Computed values

Calculations on orthorhombic ScHIBr (space group Cmc21) with HSE06+D3 yield a computed energy band gap of 3.07 eV.
Calculations on ordered Hf0.5Zr0.5O2 (space group P21/c) with GGA-PBEsol yield a computed energy band gap of 3.72 eV.